Computed values

| crystal | symmetry | functional | rigidity modulus [GPa] | modulus of elasticity in tension [GPa] | Poisson's ratio ν | crystal density [g/cc] | hydrostatic bulk modulus [GPa] | universal anisotropic index |
|---|---|---|---|---|---|---|---|---|
| monoclinic Ti3Zn7 | C2/m | r²SCAN | 51.6 | 134 | 0.30 | 6.79 | 109 | 2.1 |